First-principles data

* SrCa3Ag3Pd (Pmm2): DFT-r2SCAN average bond length from Ag to its 14 closest atoms 3.423 angstrom